Ca3Al2Ge4 (space group C2/m)
functional: r²SCAN
reflectance (λ = 450 nm): 52 %
reflectance (λ = 550 nm): 52 %
reflectance (λ = 633 nm): 53 %
reflectance (λ = 650 nm): 53 %

Hf3Sb (space group I-4, No. 82)
functional: r²SCAN
Hf 5d orbital occupancy per atom: 3.1
E_F-referenced center of mass of the occupied Hf 5d partial DOS: -1.72 eV
Sb 5s orbital occupancy per atom: 1.4
E_F-referenced center of mass of the occupied Sb 5s partial DOS: -10.70 eV
Sb 5p orbital occupancy per atom: 3.6
E_F-referenced center of mass of the occupied Sb 5p partial DOS: -4.11 eV

Cs3Nd2HoTe6 (space group C2/m, No. 12)
functional: r²SCAN+rVV10
remark: 4f levels left out
distance to the convex hull: 3 meV/atom
density: 5.57 g/cm³
formation energy with SOC: -1.659 eV/atom

YRhTeO6 (space group P-31c, No. 163)
functional: r²SCAN
hole effective mass m_h* in the (001) plane: 5.8 m₀
c-axis hole effective mass: 13 m₀

LaPdI (space group P-3m1)
functional: r²SCAN+rVV10
E_exf per unit area: 13.49 meV Å⁻²

Pd4PtIn5 (space group P4/mmm)
functional: r²SCAN
Fermi-level DOS including spin-orbit effects: 0.31 per eV per atom

CaRuO3 (space group P6322)
functional: r²SCAN
mean Ca Bader volume: 12.1 Å³
mean Ru Bader volume: 10.9 Å³
mean O Bader volume: 14.6 Å³

Sc2P (space group Pnma, No. 62)
functional: r²SCAN
mean Sc Bader volume: 13.7 Å³
mean P Bader volume: 28.5 Å³